DFT results

cubic lithium orthoarsenate (Li3AsO4) [No. 218], (001) biaxial strain, ε = -1.5%; r2SCAN; harmonic mean of the directional hole effective masses 1.751 m₀; median optical transition energy 10.95 eV; E_strained − E_unstrained 2.833 meV atom⁻¹; mean in-plane stress (negative in compression) -2.565 GPa
orthorhombic AlGa2B2As5 [No. 44]; r2SCAN; harmonic mean of the directional hole effective masses 0.202 m₀
tetragonal Na2SeCl2Br4 [No. 87]; WC (remark: doubtful); harmonic mean of the directional hole effective masses 2.225 m₀
triclinic C8H8O2Se2 [No. 2]; r²SCAN+D3(BJ) (remark: doubtful); harmonic mean of the directional hole effective masses 3.360 m₀